DFT results

At the DFT-HSE06 level, Sc6GeTe5 (C2/m) (remark: doubtful: it includes the strain energy of another functional's geometry) shows an energy of formation of -1.28 eV/atom.
According to DFT-r2SCAN, BDy2PbY (P4/mmm, no. 123) has an energy of formation of -0.55 eV/atom.
According to PBE+D3, Rh2SnV (I4/mmm, no. 139) has an energy of formation of -0.44 eV/atom.
At the DFT-PBEsol level, AsCu5 (Cmmm, no. 65) shows an energy of formation of 0.01 eV/atom.
According to TPSS, AuCaMgSi2 (I-4m2, no. 119) has an energy of formation of -0.46 eV/atom.
At the optB88-vdW level, pyrite-type Ir3Te8 (R-3, no. 148) shows an energy of formation of -0.10 eV/atom.
At the DFT-PBEsol level, CaS6Sr (P-4, no. 81) shows an energy of formation of -1.07 eV/atom.
According to rVV10, Pb7S8Sn (P4/mmm, no. 123) (remark: doubtful: it includes the strain energy of another functional's geometry) has an energy of formation of -0.66 eV/atom.